Simulation summary

When Ba4La2Cu5TaO14 [P4/mbm] is calculated with r²SCAN, the unit cell volume is 745.7 Å³, the number of formula units Z is 2 and the volume per atom is 14.34 Å³.

When hexagonal FeScGe [P-62m] is calculated with r²SCAN, the unit cell volume (9 atoms) is 147.2 Å³ and the volume per atom is 16.35 Å³.

We ran GGA-PBEsol on orthorhombic AlInN₂ [Pmc2₁] and found that its conventional cell volume is 102.0 Å³, its number of formula units Z is 2 and its volume per atom is 12.75 Å³.

We ran r²SCAN+U on Fe3(BO3)F3 [P63/m] and found that its cell volume is 228.6 Å³ and its number of atoms in the cell is 20.

We ran GGA-PBE on simple cubic tin and found that its unit cell volume is 29.46 Å³ and its number of atoms in the cell is 1.

When monoclinic ZnNi₉La₄CsGe₁₀ [Cc] is calculated with r²SCAN, the unit cell volume is 1879 Å³, the number of atoms in the cell is 100 and the volume per atom is 18.79 Å³.

We ran r²SCAN on monoclinic MgYLaO₄ [P2₁/c] and found that its unit cell volume is 377.2 Å³ and its number of atoms in the cell is 28.

When rhombohedral TiRb₂KCl₆ [R-3] is calculated with r²SCAN, the cell volume (hexagonal axes, 30 atoms) is 907.3 Å³.

We ran r²SCAN+rVV10 on tetragonal SnMgRb₂Se₄ [I-42m] and found that its cell volume (16 atoms) is 471.5 Å³.

We ran PET-OMat-S (machine-learned potential) on Hf3N4 [C2/m] and found that its volume of the unit cell is 185.2 Å³ and its number of formula units Z is 2.

We ran r²SCAN on orthorhombic Nb₃BAs [Cmcm] and found that its cell volume (20 atoms) is 304.2 Å³.

When orthorhombic Ca₂MnO₄ (dicalcium manganate) [Pbam] is calculated with HSE06, the cell volume (Z = 2) is 163.5 Å³ and the volume per atom is 11.68 Å³.

We ran LDA on orthorhombic GaBr (gallium(I) bromide) [Cmcm] and found that its unit cell volume (Z = 4) is 222.4 Å³.

We ran r²SCAN+rVV10 on Sc2Te3 [P21/m] and found that its conventional cell volume is 1501 Å³ and its number of formula units Z is 10.

We ran GGA-PBE on tetragonal SO₂ (sulfur dioxide) [P4₁2₁2] (remark: doubtful) and found that its unit-cell volume (Z = 4) is 288.8 Å³.

We ran SevenNet-0 (machine-learned potential) on rhombohedral SnCdMg₃SiO₈ [R3m] and found that its conventional cell volume (hexagonal axes) is 480.4 Å³ and its number of formula units Z is 3.

We ran r²SCAN+rVV10 on Rb2LiIrI6 [P-3m1] and found that its cell volume V (10 atoms) is 370.5 Å³.

We ran r²SCAN on Hf2Ti2GeSi [P4mm] and found that its conventional cell volume is 104.3 Å³ and its number of formula units Z is 1.

We ran r²SCAN on rhombohedral Sb₂Ga₃P₄As [R3m] and found that its cell volume V (hexagonal axes, Z = 3) is 733.1 Å³.

When D03 Fe3Ga [Fm-3m] is calculated with LDA, the cell volume is 175.0 Å³ and the number of formula units Z is 4.

We ran r²SCAN on monoclinic Nb₂TaSb₃ [Cm] and found that its unit cell volume is 509.3 Å³ and its number of formula units Z is 4.

When trigonal Tm₆C₂O₂N [P-3m1] is calculated with r²SCAN, the volume of the unit cell is 172.8 Å³ and the number of formula units Z is 1.

When rhombohedral Au₃Ni₈Zr [R3m] is calculated with r²SCAN, the unit cell volume (hexagonal axes) is 464.0 Å³ and the number of atoms in the cell is 36.

When triclinic Nb₂Hf₄O₁₃ [P-1] is calculated with GGA-PBE, the volume of the conventional unit cell is 311.6 Å³ and the number of formula units Z is 1.